| Crystal | Space group | Theory | Remark | Magnetic moment [μB/formula unit] |
|---|---|---|---|---|
| tetragonal FeSi<sub>2</sub> | - | r2SCAN meta-GGA | the magnetic order is undecided | 0.15 |
| O<sub>8</sub>P<sub>4</sub> | C2/c, #15 | PBE+D3 | - | 0.00 |
| β-GaO(OH) | Pmn21 | r2SCAN+D4 | - | 0.00 |
| PuCo3 | R-3m | N12 | another spin order may be lower | 1.01 |
| NbTi<sub>6</sub>Zn | P4/mmm, #123 | r2SCAN meta-GGA | - | 0.00 |
| Na2CoFeO4 | P-3m1 | GGA-PBE | another spin order may be lower | 4.85 |
| V7Rh | Im-3m | r2SCAN meta-GGA | - | 0.00 |
| CrS | C2/c | BLYP | in its own antiferromagnetic order | 0.00 |